DFT results

According to r²SCAN, the (110) cubic ZrCu₄Al surface in F-43m has a surface energy γ of 1.7 J/m2.

According to r²SCAN, a neutral arsenic vacancy (site 2 of 5) in monoclinic ordered GaP₀.₃₇₅As₀.₆₂₅ in Cm (32-atom cell) has a mean radial displacement of the defect's first coordination shell (positive outward) of -0.156 Å and a displacement d_max of the most displaced host atom of 0.469 Å.

At the r2SCAN+rVV10 level, rhombohedral Y₄N₃ in R-3m shows a 400–700 nm absorption cross section per volume of a sphere in water in the small-particle limit of 23 μm²/μm³ and a 700–1350 nm absorption cross section per volume of a sphere in water in the small-particle limit of 13 μm²/μm³.

At the r2SCAN+U level, triclinic BaCo(SO₄)₂ in P-1 (at 300 K) shows a percentage ratio of third-order to harmonic forces under classical thermal sampling of 13.